Calculated properties

Formula	Symmetry	System	Functional	Result
MgSr2AsP	Cmc2_1	electrons in the conduction band	r2SCAN with spin–orbit coupling	Seebeck coefficient at 300 K (doping 1e+18 per cm³) -407 μV/K; Seebeck coefficient at 300 K (doping 1e+19 per cm³) -217 μV/K; Seebeck coefficient at 300 K (doping 1e+20 per cm³) -73 μV/K; Seebeck coefficient at 300 K (doping 1e+21 per cm³) -35 μV/K
TeSeO4	Cc	electrons in the conduction band	HSE06 with spin–orbit coupling	Seebeck coefficient at 300 K (doping 1e+18 per cm³) -592 μV/K; Seebeck coefficient at 300 K (doping 1e+19 per cm³) -394 μV/K; Seebeck coefficient at 300 K (doping 1e+20 per cm³) -200 μV/K; Seebeck coefficient at 300 K (doping 1e+21 per cm³) -47 μV/K
calcium silver fluoride (CaAg4F6)	P1	electrons in the conduction band	HSE06 with spin–orbit coupling	Seebeck coefficient at 300 K (doping 1e+18 per cm³) -420 μV/K; Seebeck coefficient at 300 K (doping 1e+19 per cm³) -228 μV/K; Seebeck coefficient at 300 K (doping 1e+20 per cm³) -77 μV/K
kesterite copper zinc tin sulphide	-	holes	HSE06 with spin–orbit coupling	Seebeck coefficient at 300 K (doping 1e+18 per cm³) 575 μV/K; Seebeck coefficient at 300 K (doping 1e+19 per cm³) 380 μV/K; Seebeck coefficient at 300 K (doping 1e+20 per cm³) 202 μV/K; Seebeck coefficient at 300 K (doping 1e+21 per cm³) 65 μV/K
SrSc2O4	Fd-3m	electrons	r2SCAN with spin–orbit coupling	Seebeck coefficient at 300 K (doping 1e+18 per cm³) -543 μV/K; Seebeck coefficient at 300 K (doping 1e+19 per cm³) -346 μV/K; Seebeck coefficient at 300 K (doping 1e+20 per cm³) -163 μV/K; Seebeck coefficient at 300 K (doping 1e+21 per cm³) -46 μV/K
yttrium aluminum oxide (Y4Al4O11)	P1	electrons in the conduction band	HSE06 with spin–orbit coupling	Seebeck coefficient at 300 K (doping 1e+18 per cm³) -611 μV/K; Seebeck coefficient at 300 K (doping 1e+19 per cm³) -413 μV/K; Seebeck coefficient at 300 K (doping 1e+20 per cm³) -220 μV/K; Seebeck coefficient at 300 K (doping 1e+21 per cm³) -75 μV/K
GaAg2BS4	I-4	electrons in the conduction band	r2SCAN with spin–orbit coupling	Seebeck coefficient at 300 K (doping 1e+18 per cm³) -301 μV/K; Seebeck coefficient at 300 K (doping 1e+19 per cm³) -126 μV/K; Seebeck coefficient at 300 K (doping 1e+20 per cm³) -34 μV/K
SrLaAsTe	R3m	holes	HSE06 with spin–orbit coupling	Seebeck coefficient at 300 K (doping 1e+18 per cm³) 395 μV/K; Seebeck coefficient at 300 K (doping 1e+19 per cm³) 214 μV/K; Seebeck coefficient at 300 K (doping 1e+20 per cm³) 93 μV/K; Seebeck coefficient at 300 K (doping 1e+21 per cm³) 29 μV/K